DFT results

Calculations on TaCu2Zn in P4/mmm with r2SCAN yield a unit-cell volume of 54.48 Å³, a number of atoms in the cell of 4 and a volume per atom of 13.62 Å³.
With PW91, we obtain for alpha-cesium tin triiodide in Pm-3m a unit-cell volume (Z = 1) of 249.6 Å³ and a volume per atom of 49.93 Å³.
Calculations on NaGaAs in C2/m with LDA yield a unit-cell volume of 266.9 Å³ and a number of atoms in the cell of 12.
With HSE06, we obtain for ordered PbZr0.75Ti0.25O3 in Pm a unit-cell volume of 282.8 Å³ and a number of atoms in the cell of 20.
Calculations on CuHf3V8O24 in P-1 with HSE06 yield a unit-cell volume (Z = 1) of 475.9 Å³.
Calculations on Ba3Ta2O8 in R-3m with PBEsol yield a unit-cell volume (hexagonal axes) of 665.5 Å³ and a number of atoms in the cell of 39.
With r2SCAN+D4, we obtain for In2Al3P2Sb3 in R3m a unit-cell volume (hexagonal axes) of 827.2 Å³ and a number of formula units Z of 3.
Calculations on Ba2PbFeO6 in P4mm with r2SCAN yield a unit-cell volume (Z = 1) of 141.7 Å³.
With MACE-MPA-0 (machine-learned potential), we obtain for CaPbZr2O6 in P4/mmm a unit-cell volume of 146.4 Å³ and a number of atoms in the cell of 10.
With HSE06, we obtain for Ta2Nb3Mn in R-3m a unit-cell volume (hexagonal axes, 18 atoms) of 308.5 Å³.
Calculations on Mg3Zn2O5 in R-3m with rigid-ion Morse (force field) yield a unit-cell volume (hexagonal axes, 30 atoms) of 280.0 Å³ and a volume per atom of 9.335 Å³.
Calculations on TiCr3Al2 in P-3m1 with r2SCAN yield a unit-cell volume (6 atoms) of 87.90 Å³.